{"compound": "AsTe2", "space_group": "C2/m", "method": "PET-OMAD-S+D3(BJ) (machine-learned potential)", "lowest Γ-point phonon frequency excluding acoustic modes (imaginary reported as negative) [cm-1]": 19.24}
{"compound": "NaBaTiBiO6", "space_group": "F-43m", "system": "+1% biaxial strain in the (001) plane, other dimensions held", "method": "GW (G0W0@PBE)", "computed direct gap E_g,dir [eV]": 2.261}
{"compound": "KLaSe2", "space_group": "R-3m", "method": "r2SCAN+rVV10", "mean atoms-in-molecules (AIM) basin volume for K [Å³]": 21.8, "mean atoms-in-molecules (AIM) basin volume for La [Å³]": 22.4, "mean atoms-in-molecules (AIM) basin volume for Se [Å³]": 41.5}
{"compound": "FrInTe2", "space_group": "P63/mmc", "method": "HSE06", "remark": "without LO-TO splitting", "ω_max(Γ) [cm-1]": 161}
{"compound": "Nb4GaSnC2", "space_group": "P-6m2", "method": "r2SCAN", "superconducting energy gap [meV]": 0.56, "spread in the pairing gap Δ [%]": 54, "London penetration depth λ_L [nm]": 52, "coherence length [nm]": 130, "phonon-enhanced Sommerfeld coefficient [mJ/(K² mol of formula units)]": 14, "sum of the spin-up and spin-down DOS at the Fermi energy [per eV per atom]": 0.46}
{"compound": "Mo2AlSiGe2", "space_group": "Amm2", "method": "HSE06", "density of states within about 0.4 eV of the Fermi energy [states/eV per atom]": 0.342}
{"compound": "Ba6PTe2I3", "space_group": "C2/m", "method": "r2SCAN+rVV10", "DOS at E_F [per eV per atom]": 0.39}
{"compound": "Ba5InI4", "space_group": "I4/m", "method": "r2SCAN+rVV10", "formation enthalpy [eV/atom]": -1.43}
{"compound": "Ba3TiS5", "space_group": "I4/mcm", "system": "V_S defect, site 4c at 0 0 0", "method": "r2SCAN+rVV10 with HSE06 band edges", "remark": "further charges may be stable", "unpaired electron count at charge +2": 0.00, "unpaired electron count at charge +1": 1, "unpaired electron count at charge 0": 0.00}
{"compound": "LaNiGa2", "space_group": "R-3m", "method": "r2SCAN", "mean atoms-in-molecules (AIM) basin volume for La [Å³]": 24.2, "mean atoms-in-molecules (AIM) basin volume for Ni [Å³]": 17.3, "mean atoms-in-molecules (AIM) basin volume for Ga [Å³]": 19.2}
{"compound": "NO2 (nitrogen dioxide)", "space_group": "P-1", "system": "at 8 GPa", "method": "HSE06+D3", "lowest Γ-point phonon frequency excluding acoustic modes (imaginary reported as negative) [cm-1]": 129.8}
{"compound": "CdInGaTe2Se2", "space_group": "C2", "method": "r2SCAN+rVV10", "CBM effective mass [mₑ]": 0.17}
{"compound": "Sr7Hf(BO3)6", "space_group": "R-3", "system": "H_i defect, in the growth that favours it most", "method": "r2SCAN with HSE06 band edges", "energy of formation for net charge +1 with the electron chemical potential at the VBM [eV]": -1.62}
{"compound": "Li2SeO4 (lithium selenate)", "space_group": "R-3", "system": "at 600 K", "method": "r2SCAN", "phononic part of the thermal conductivity [W/(m·K)]": 2.2, "isotopically pure lattice thermal conductivity [W/(m·K)]": 2.2, "phonon thermal conductivity κ_ph in grains of size 100 nm [W/(m·K)]": 1.9, "lattice thermal diffusivity [mm²/s]": 0.72, "constant-volume heat capacity [MJ/(m³ K)]": 2.98, "anharmonic phonon linewidth as a percentage of phonon frequency (weighted by heat capacity)": 5.8}
{"compound": "ordered BeSe0.5S0.5", "space_group": "I-42d", "system": "at 600 K", "method": "r2SCAN", "frequency below which phonons contribute 50% of κ_L [cm-1]": 78, "frequency below which phonons contribute 90% of κ_L [cm-1]": 163}
{"compound": "CsY5Te8", "space_group": "C2/m", "method": "r2SCAN+rVV10", "mean Bader effective charge Q_B of Cs [e]": 0.83, "mean Bader effective charge Q_B of Y [e]": 1.85, "mean Bader effective charge Q_B of Te [e]": -1.26}
{"compound": "K4ThO4(010) slab", "space_group": "C2/m", "system": "7.5 Å film", "method": "r2SCAN+D3(BJ)", "computed direct gap E_g,dir [eV]": 1.584}
{"compound": "Zr2Co3Pt", "space_group": "R-3m", "method": "r2SCAN", "η_Q(Zr)": 0.00, "main component V_zz of the EFG tensor at Co [×10²¹ V/m²]": 3.41, "η_Q(Co)": 0.63}
{"compound": "CaAgBiF6", "space_group": "P42nm", "method": "r2SCAN", "n (E ⊥ c)": 1.573, "n_c": 1.626}
{"compound": "Zr3TaMo2B2CN3", "space_group": "Amm2", "method": "r2SCAN", "net magnetization [μ_B/atom]": 0.00}
{"compound": "Sc8As3Te3Se", "space_group": "R-3m", "system": "neutral H_i defect, 30-atom cell", "method": "PBEsol", "density of states within about 0.4 eV of the Fermi energy [states/eV per atom]": 0.536}
{"compound": "ReCuAl2", "space_group": "I-4m2", "method": "r2SCAN", "volumetric mass density [g/cc]": 9.34, "E_hull (compound itself excluded from the hull) [meV per atom]": 112, "atomization energy per atom [eV/atom]": 4.86, "DOS at the Fermi level [per eV per atom]": 0.07}
{"compound": "Cd4AgAl3", "space_group": "P4/mmm", "method": "r2SCAN+SOC", "density of states within about 0.2 eV of the Fermi energy [states/eV per atom]": 0.334}
{"compound": "Zr2Ni3Si", "space_group": "R-3m", "method": "r2SCAN", "Zr 4d orbital occupancy per atom": 3.2, "normalized first moment of the occupied Zr 4d projected density of states about E_F [eV]": -2.58, "Ni 3d orbital occupancy per atom": 8.8, "normalized first moment of the occupied Ni 3d projected density of states about E_F [eV]": -2.50, "Si 3p orbital occupancy per atom": 3.1, "normalized first moment of the occupied Si 3p projected density of states about E_F [eV]": -4.19}